Computed values

K₂NbO₆Ru in Imma, no. 74 was studied in DFT-PBEsol, where its unit cell volume (Z = 4) equals 567.2 Å³.

Ir₇Os in Fm-3m, no. 225 was studied in MS0, where its unit-cell volume equals 440.1 Å³ and its number of atoms in the cell equals 32.

Within revTPSS, AgY in Pm-3m, no. 221 is found to have a cell volume of 46.74 Å³ and a number of formula units Z of 1.

BiCsO₆U in Imma, no. 74 was studied in hybrid DFT (HSE06), where its unit cell volume equals 663.5 Å³ and its number of atoms in the cell equals 36.

Al₂GaGe₂RuSc₃ in Amm2, no. 38 was studied in PET-OMat-S (machine-learned potential), where its unit cell volume equals 318.3 Å³ and its number of formula units Z equals 2.

Within DFT (r2SCAN), CsGaORb₂S₂ in P2₁/c, no. 14 is found to have a volume of the unit cell of 803.6 Å³ and a number of atoms in the cell of 28.

Within r2SCAN+rVV10, B₆CLi in Amm2, no. 38 is found to have a cell volume (32 atoms) of 237.1 Å³.

Ba₂O₉SrZr₃ in P4/mmm, no. 123 was studied in MACE-MPA-0 (machine-learned potential), where its cell volume V (15 atoms) equals 228.1 Å³ and its volume per atom equals 15.20 Å³.